First-principles data

| crystal | space group | theory | result |
|---|---|---|---|
| orthorhombic NbWB2 | Amm2 | r²SCAN | E_above_hull 0.0 meV atom⁻¹; atomization energy per atom 7.33 eV per atom; total density of states (TDOS) at EF 0.36 per eV per atom; unrenormalized Sommerfeld coefficient γ0 3.40 mJ/(mol K²); crystallographic density Dx 11.44 g cm⁻³; formation energy per atom including spin-orbit coupling -0.622 eV per atom |
| HfZrC | P3m1 | r²SCAN | E_above_hull 59 meV atom⁻¹; atomization energy per atom 7.26 eV per atom; total density of states (TDOS) at EF 0.53 per eV per atom; unrenormalized Sommerfeld coefficient γ0 3.72 mJ/(mol K²); crystallographic density Dx 9.20 g cm⁻³; formation energy per atom including spin-orbit coupling -0.707 eV per atom |
| tetragonal HfCo2B2 | I4/mmm | r²SCAN | E_above_hull 14 meV atom⁻¹; atomization energy per atom 6.27 eV per atom; total density of states (TDOS) at EF 0.32 per eV per atom; unrenormalized Sommerfeld coefficient γ0 3.80 mJ/(mol K²); crystallographic density Dx 10.56 g cm⁻³; formation energy per atom including spin-orbit coupling -0.630 eV per atom |
| orthorhombic Y12Co5Ag | Immm | r²SCAN | E_above_hull 11 meV atom⁻¹; atomization energy per atom 4.31 eV per atom; total density of states (TDOS) at EF 0.70 per eV per atom; unrenormalized Sommerfeld coefficient γ0 29.5 mJ/(mol K²); crystallographic density Dx 5.51 g cm⁻³ |